Calculated properties

We ran r²SCAN+D4 on C14Cl2F8 [P21/c] and found that its unit-cell volume is 591.4 Å³ and its number of formula units Z is 2.